Compound; Symmetry; Case; Theory; Mean distance to the nearest neighbour [Å]; Distance between the film's outermost nuclei [Å]; Shortest distance between two atoms [Å]
PdRh2Ti3 (110); P4/mmm; 4.1 Å thick; r²SCAN; 2.558; 2.218; 2.524